| Crystal | Space group | Case | Theory | Peak τ-scaled power factor σS²/τ at room temperature [×10¹⁰ W/(m K² s)] | Peak τ-scaled power factor σS²/τ at 600 K [×10¹⁰ W/(m K² s)] | Peak τ-scaled power factor σS²/τ at 900 K [×10¹⁰ W/(m K² s)] |
|---|---|---|---|---|---|---|
| GaAlSbAs | R3m | electrons | HSE06+SOC | 0.80 | 2.8 | 6.3 |